{"compound": "a-Hf0.1818Si0.1818N0.1818O0.4545", "system": "molybdenum on the hafnium site (MoHf), site-averaged", "method": "hybrid DFT (HSE06)", "remark": "this method failed its lab check in oxides; a learned potential made the glass", "effective Hubbard U in charge state +1 [eV]": 0.80, "effective Hubbard U in charge state 0 [eV]": 1.02}
{"compound": "a-La0.4O0.6", "system": "carbon interstitial (C_i), site-averaged", "method": "hybrid DFT (HSE06)", "remark": "this method failed its lab check; a learned potential made the glass", "effective Hubbard U in charge state +3 [eV]": -1.70, "effective Hubbard U in charge state +2 [eV]": 1.79, "effective Hubbard U in charge state +1 [eV]": -0.21, "effective Hubbard U in charge state 0 [eV]": -0.23, "effective Hubbard U in charge state -1 [eV]": 0.11, "effective Hubbard U in charge state -2 [eV]": 0.12}
{"compound": "a-Si0.4N0.4O0.2", "system": "lead on the silicon site (PbSi), site-averaged", "method": "hybrid DFT (HSE06)", "remark": "this method failed its lab check in oxides; a learned potential made the glass", "effective Hubbard U in charge state -1 [eV]": -0.28}
{"compound": "a-Y0.4O0.6", "system": "boron interstitial (B_i), site-averaged", "method": "hybrid DFT (HSE06)", "remark": "this method failed its lab check; a learned potential made the glass; only 3 of 6 sites gave a value", "effective Hubbard U in charge state +2 [eV]": -1.03}